Simulation summary

formula	symmetry	method	result
HfRu2Ir2Ga3	I-42d	r2SCAN+rVV10	shear modulus 113 GPa; Young modulus 293 GPa
Br3Li6N	No. 73	r²SCAN	shear modulus 13.9 GPa; Young modulus 35.4 GPa; Poisson's ratio 0.27; density 2.65 g/cm³; bulk modulus 25.6 GPa; elastic anisotropy index Aᵁ 0.25